First-principles data

r2SCAN+D3(BJ)+SOC gives Ca₃SbIBr₂ in No. 123 an E$_{form}$ of -2.0 eV per atom.
DFT-r2SCAN gives MgZnS$_{2}$ in R3m (without spin polarization) an E$_{form}$ of -1.3 eV per atom.
DFT-r2SCAN predicts that Co$_{4}$Ni$_{2}$Rh$_{3}$ in C2/m has an E$_{form}$ of 0.0 eV per atom.
r2SCAN+rVV10 gives C$_{20}$H$_{14}$ClN in P$\bar{1}$ an E$_{form}$ of 0.0 eV per atom.
DFT-r2SCAN gives Ba4LuSbO8 in Cmmm an E$_{form}$ of -2.9 eV per atom.
DFT-r2SCAN gives CsMgAgSe$_{2}$ in Cmme an E$_{form}$ of -1.1 eV per atom.
r2SCAN-L predicts that Al$_{5}$P$_{2}$As$_{2}$Sb in R3m has an E$_{form}$ of -0.5 eV per atom.
DFT-r2SCAN gives BaRh$_{6}$B$_{4}$ in P6/mmm an E$_{form}$ of -0.4 eV per atom.
r2SCAN+rVV10 gives KTbIn$_{2}$Cl$_{6}$ in R3 an E$_{form}$ of -1.9 eV per atom.
DFT-r2SCAN gives La2SF4 in P42/mnm an E$_{form}$ of -4.1 eV per atom.
DFT-r2SCAN predicts that Y$_{2}$Ni$_{4}$InGe$_{3}$ in P$\bar{4}$m2 has an E$_{form}$ of -0.6 eV per atom.
DFT-r2SCAN predicts that FeNi$_{3}$Al in C2/m has an E$_{form}$ of -0.2 eV per atom.
Experiment gives CaZrO3 (perovskite, Pnma) a formation enthalpy of -3.6625 eV/atom (298.15 K). r2SCAN+D3(BJ) predicts that CaZrO3 in R-3c has an E$_{form}$ of -3.6 eV per atom.
DFT-r2SCAN predicts that MnNb$_{35}$N$_{18}$ in P1 has an E$_{form}$ of -1.0 eV per atom.
DFT (LDA) predicts that LiAgCu in Imm2 has an E$_{form}$ of -0.1 eV per atom.
r2SCAN+U predicts that Cu$_{2}$CrTi$_{3}$(PO$_{4}$)$_{6}$ in R3 has an E$_{form}$ of -2.5 eV per atom.
DFT-r2SCAN gives Ni$_{8}$Ge$_{2}$P in Immm an E$_{form}$ of -0.3 eV per atom.
Experiment gives RhF3 (R-3c) a formation enthalpy of -143.6 kcal/mol (298 K). DFT-r2SCAN predicts that rhodium(III) fluoride in R$\bar{3}$c has an E$_{form}$ of -1.8 eV per atom.
DFT-r2SCAN predicts that LaNi$_{2}$Cu$_{2}$ in I4/mmm has an E$_{form}$ of -0.1 eV per atom.
BLYP predicts that Zn$_{5}$S$_{3}$Se$_{2}$ in Cm has an E$_{form}$ of -0.8 eV per atom.
DFT-r2SCAN predicts that Li$_{2}$CdO$_{2}$ in P$\bar{3}$m1 has an E$_{form}$ of -1.7 eV per atom.
r2SCAN+U gives Zn$_{3}$FeO$_{4}$ in P4/mmm an E$_{form}$ of -1.6 eV per atom.
DFT-r2SCAN predicts that AcBi$_{2}$O$_{4}$Br in P4/mmm has an E$_{form}$ of -2.1 eV per atom.
DFT-r2SCAN predicts that Y6BiSe4 in Cmcm has an E$_{form}$ of -1.7 eV per atom.
r2SCAN+rVV10 gives Ca$_{11}$SnSb$_{9}$ in Iba2 an E$_{form}$ of -1.1 eV per atom.
PET-OMAD-S (machine-learned potential) gives Sc$_{4}$Te$_{2}$SeS in R3m (superlattice period 1 + 1) an E$_{form}$ of -1.6 eV per atom.
r2SCAN+rVV10 gives C$_{8}$H$_{14}$INO$_{2}$Si in P2$_{1}$ an E$_{form}$ of -0.3 eV per atom.
r2SCAN+rVV10 predicts that Hg$_{3}$Se$_{2}$Br$_{2}$ in C2/m has an E$_{form}$ of -0.4 eV per atom.
DFT-r2SCAN gives Tb4Co2C3 in P2/m an E$_{form}$ of -0.4 eV per atom.
DFT-HSE06 predicts that Zr$_{6}$CdGa in Pm$\bar{3}$ (remark: doubtful: it includes the strain energy of another functional's geometry) has an E$_{form}$ of -0.2 eV per atom.
r2SCAN+rVV10 gives MgC in P$\bar{3}$m1 an E$_{form}$ of 0.0 eV per atom.
r2SCAN+rVV10 gives AlV(P$_{2}$O$_{7}$)$_{2}$ in P$\bar{1}$ an E$_{form}$ of -2.5 eV per atom.